We ran HSEsol on ordered MgSn0.875Si0.125As2 (space group I-4) and found that its conventional cell volume is 1695 Å³ and its number of atoms in the cell is 64.
When BrClCs2F12 (space group R-3) is calculated with DFT (PBEsol), the conventional cell volume (hexagonal axes) is 860.4 Å³ and the number of formula units Z is 3.
We ran r²SCAN+rVV10 on KBaScH6 (space group F-43m) and found that its conventional cell volume (Z = 4) is 579.6 Å³.
When CdF6Ir (space group R-3) is calculated with HSE06 hybrid DFT, the conventional cell volume (hexagonal axes, Z = 3) is 363.7 Å³.
We ran r2SCAN meta-GGA on Ca3NdPd4 (space group P4/mmm) and found that its conventional cell volume is 176.9 Å³ and its number of atoms in the cell is 8.
When Zr3N3IF3 (space group P-1) is calculated with r²SCAN+rVV10, the conventional cell volume (20 atoms) is 355.2 Å³.
When ordered Ba0.5Sr0.5Ga4 (space group C2/m) is calculated with PET-MAD-S 1.6 (machine-learned potential), the conventional cell volume (20 atoms) is 431.1 Å³.
We ran Stillinger-Weber (force field) on CdHg4STe4 (space group Imm2) and found that its conventional cell volume is 635.5 Å³ and its number of formula units Z is 2.